Computed values

[PET-MAD-S 1.6 (machine-learned potential)] Ru2LaSiAs (space group I4mm, No. 107), at a pressure of 6 GPa: softest optical mode frequency at q = 0 (negative if unstable) = 110.0 cm-1
[r²SCAN] Sn3SeTe2 (space group P-3m1, No. 164): softest optical mode frequency at q = 0 (negative if unstable) = -61.28 cm-1